Crystal, Space group, Method, Remark, Result
PrRbTe2, R-3m, mBEEF, doubtful: it includes the strain energy of another functional's geometry, formation energy per atom -1.62 eV/atom
C16H17IN2O3, P-1, r2SCAN+rVV10, -, effective mass mn* for electrons 4° away from [01−1] 2.5 m₀; effective mass mn* for electrons 6° away from [111] 12 m₀; electron effective mass m* along a direction tilted 24° from the reciprocal axis a* 16 m₀